First-principles data

Compound; Symmetry; Functional; Remark; r2SCAN H2O* dissociation barrier [eV]; Dissociative adsorption barrier of gas-phase H2O (r2SCAN) [eV]; Transition-state (TS) energy for H2O splitting at the r2SCAN level [eV]
PdTaW2(001) surface; P4/mmm; DFT-r2SCAN; on the first side of (001), O next to Pd, H to Pd and Ta; 0.90; 0.40; 0.4